First-principles data

rhombohedral Mg4SeTe3 (R3m, rhombohedral) / MACE-MPA-0 (machine-learned potential) / unit-cell volume (hexagonal axes): 777.1 Å³ / number of formula units Z: 3
α-ScO(OH) (Pnma) / r²SCAN+rVV10 / unit-cell volume (16 atoms): 156.2 Å³ / volume per atom: 9.760 Å³
fluorite-type radium fluoride / PBE0 / unit-cell volume (12 atoms): 261.8 Å³
vacancy-ordered double perovskite Cs2SnCl6 (Fm-3m) / optB88-vdW / unit-cell volume (Z = 4): 1111 Å³